DFT results

formula  space group  functional  volume of the conventional unit cell (hexagonal axes, 30 atoms) [Å³]
rhombohedral ordered Ba0.8Sr0.2Te  R-3m  DFT (r2SCAN)  1282